compound & symmetry & functional & result \\
\hline
Sr2RhO4 (distrontium rhodate) & #139 & PBEsol & volume of the conventional unit cell 188.2 Å³; number of formula units Z 2 \\
Al2PAs & I-42d & SevenNet-0 (machine-learned potential) & volume of the conventional unit cell 353.9 Å³; number of formula units Z 4 \\
Ag5InSbO6 & P312 & PBEsol & volume of the conventional unit cell 180.9 Å³; number of formula units Z 1; volume per atom 13.92 Å³ \\
Ca2N & R-3m & PBE & volume of the conventional unit cell (hexagonal axes, 9 atoms) 216.5 Å³; volume per atom 24.05 Å³ \\
akimotoite (magnesium metasilicate) & - & r²SCAN0 & volume of the conventional unit cell (hexagonal axes, Z = 6) 257.4 Å³; volume per atom 8.580 Å³ \\
Na3BiMg2O6 & #12 & r2SCAN & volume of the conventional unit cell (24 atoms) 275.8 Å³ \\
In3AlN4 & Pmn21 & r2SCAN & volume of the conventional unit cell 225.4 Å³; number of formula units Z 2 \\
TaMo5Mn2Ru4 & #107 & PBEsol & volume of the conventional unit cell (24 atoms) 338.0 Å³ \\
V3C2 & #127 & PBEsol & volume of the conventional unit cell 90.36 Å³; number of atoms in the cell 10; volume per atom 9.036 Å³ \\
IrTeCl2 & #12 & r2SCAN & volume of the conventional unit cell (16 atoms) 377.4 Å³; volume per atom 23.59 Å³ \\
PbHg3Te4 & P-43m & LDA & volume of the conventional unit cell 291.5 Å³; number of atoms in the cell 8 \\
Sr3Fe2O5Br2 & #139 & PBE & volume of the conventional unit cell (24 atoms) 439.2 Å³ \\
US2Cl2 & #166 & r²SCAN+D3(BJ) & volume of the conventional unit cell (hexagonal axes, 15 atoms) 412.8 Å³; volume per atom 27.52 Å³ \\
LiCd2GaTe4 & #121 & optB88-vdW & volume of the conventional unit cell 529.2 Å³; number of atoms in the cell 16; volume per atom 33.07 Å³ \\
V6O11 & #2 & r²SCAN+U & volume of the conventional unit cell 344.1 Å³; number of formula units Z 2 \\
K2SrC2O6 & R-3m & PBEsol & volume of the conventional unit cell (hexagonal axes) 489.4 Å³; number of formula units Z 3 \\
CaFe2Ga2C & #123 & r2SCAN & volume of the conventional unit cell (Z = 1) 86.04 Å³; volume per atom 14.34 Å³ \\
Zn2SSe & #8 & Stillinger-Weber (force field) & volume of the conventional unit cell (16 atoms) 343.1 Å³; volume per atom 21.45 Å³ \\
CsInSe & #129 & LDA & volume of the conventional unit cell 205.9 Å³; number of atoms in the cell 6; volume per atom 34.31 Å³ \\
C2H12F6N2Si & Pnnm & r²SCAN+rVV10 & volume of the conventional unit cell 396.1 Å³; number of formula units Z 2 \\
Fe2As & P4/nmm & r2SCAN & volume of the conventional unit cell (6 atoms) 83.88 Å³; volume per atom 13.98 Å³ \\
CeReH9 & #194 & r2SCAN & volume of the conventional unit cell 187.2 Å³; number of atoms in the cell 22 \\
La8Ti7IrNb7WO48 & #1 & r²SCANh & volume of the conventional unit cell 904.3 Å³; number of formula units Z 1 \\
InGaS & #14 & r²SCAN+rVV10 & volume of the conventional unit cell (Z = 24) 1686 Å³; volume per atom 23.41 Å³ \\
Cu2BiScSe4 & #38 & PET-OMAD-S (machine-learned potential) & volume of the conventional unit cell 387.9 Å³; number of atoms in the cell 16 \\
Rh6In5Ga & #65 & r2SCAN & volume of the conventional unit cell 383.8 Å³; number of atoms in the cell 24; volume per atom 15.99 Å³ \\
Cs3La3S3Te2Se & #8 & PBEsol & volume of the conventional unit cell (Z = 2) 844.8 Å³ \\
Ge13SiC2 & #8 & HSE06 & volume of the conventional unit cell 625.6 Å³; number of formula units Z 2; volume per atom 19.55 Å³ \\
orthorhombic NiGe & Pnma & PET-OMat-S (machine-learned potential) & volume of the conventional unit cell 109.1 Å³; number of atoms in the cell 8 \\
Mg2NiAg & #225 & MACE-MPA-0 (machine-learned potential) & volume of the conventional unit cell 262.1 Å³; number of atoms in the cell 16; volume per atom 16.38 Å³ \\
LiCuO & #194 & r2SCAN & volume of the conventional unit cell 68.94 Å³; number of atoms in the cell 6 \\
orthorhombic iodine & - & r²SCAN+rVV10 & volume of the conventional unit cell (8 atoms) 325.4 Å³ \\